AlO6Y3 (Cmc21)
functional: r2SCAN+rVV10
interfacial adhesion work W_adh with Ag(111) at the r²SCAN+rVV10 level: 0.79 J/m^2
interface energy with Ag(111) (r2SCAN+rVV10): 1.72 J/m^2
wetting ratio with the silver (111) surface calculated using r2SCAN with the rVV10 van der Waals correction: 0.33